With r2SCAN, we obtain for Mo2MnGaN [P4/mmm] a C11 of 447 GPa, a C12 of 73.7 GPa, a C13 of 133 GPa, a C33 of 307 GPa, a C44 of 85.1 GPa and a C66 of 63.6 GPa.
With r2SCAN+rVV10 with HSE06 band edges, we obtain for a P6/mmm CoSn(0001)/P6_3/mmc BN(0001) Schottky contact (remark: this method failed a lab check: a barrier's change between two metals on one substrate) a φBn of 2.89 eV and a φBp of 2.62 eV.
Calculations on ordered Ta0.75Nb0.25P2 [P1] with PBEsol yield an average volume per atom of 15.6 Å³ per atom.
With r2SCAN, we obtain for BiNb2Ta2Se [Pmma] an E_f of -0.33 eV per atom.
Calculations on MnP4O11 [P2_1/c] with r2SCAN+U (remark: the magnetic order is undecided) yield a maximum magnetic moment on an individual atom of 4.29 μ_B, a volume magnetization μ0M of 0.00 T and a min(E_non-FM) − EFM of 0.0 meV per magnetic atom.
With r2SCAN+rVV10 with HSE06 band edges, we obtain for a bromine atom occupying an arsenic lattice site in cubic indium arsenide [F-43m] (at the defect's most favorable μ limit) a defect formation enthalpy with the Fermi energy at midgap of 0.42 eV.
With r2SCAN, we obtain for Ta2Bi4O11 [P-1] an energy separation ΔE to the next valence band of 0.01 eV.
Calculations on DyTb2Na3Te6 [C2/m] with r2SCAN+rVV10 yield an E_f of -1.57 eV per atom.
Calculations on the neutral V_Mn defect in Al5Co4Mn [P4/mmm] (Mn-rich conditions) with r2SCAN yield a ΔM_tot of 1.8 μ_B.
Calculations on Mg2Li2NaKSi2S8 [P-4] with r2SCAN+rVV10 yield a crystal density of 2.16 g/cm^3, an energy above the convex hull of competing phases of 15 meV/atom and a cohesion energy of 4.04 eV per atom.
With HSE06, we obtain for Zn4AgAu3 [R-3m] a lowest optical phonon frequency at Γ (imaginary shown as negative) of 40.76 cm^-1.
With r2SCAN, we obtain for U3PtCs2O12 [R-3m] a calculated minimum direct band gap with spin-orbit coupling of 1.25 eV.